{"compound": "FeCo2Ir2ZnGa2", "space_group": "Fmm2", "method": "PBEsol", "cell volume V (Z = 8) [Å³]": 796.3, "volume per atom [Å³]": 12.44}
{"compound": "Cd2SeTe", "space_group": "P3m1", "method": "bond-order (force field)", "cell volume V (4 atoms) [Å³]": 122.7}
{"compound": "SrInAlS4", "space_group": "P4/nbm", "method": "r²SCAN+D3(BJ)-ATM", "cell volume V [Å³]": 351.4, "number of atoms in the cell": 14}
{"compound": "MnNbO3", "space_group": "P-1", "method": "r²SCAN+U", "cell volume V (Z = 2) [Å³]": 117.6, "volume per atom [Å³]": 11.76}
{"compound": "Na3SnO3(NH2)", "space_group": "P-1", "method": "r²SCAN", "cell volume V (20 atoms) [Å³]": 254.4}
{"compound": "K3FeO4", "space_group": "I4/mmm", "method": "SCAN+rVV10", "cell volume V [Å³]": 270.0, "number of formula units Z": 2, "volume per atom [Å³]": 16.88}
{"compound": "half-Heusler LuPdBi", "method": "r²SCAN+rVV10", "cell volume V [Å³]": 284.0, "number of formula units Z": 4, "volume per atom [Å³]": 23.67}
{"compound": "HfNi2Cu", "space_group": "I4/mmm", "method": "r²SCAN-L", "cell volume V [Å³]": 105.7, "number of atoms in the cell": 8, "volume per atom [Å³]": 13.22}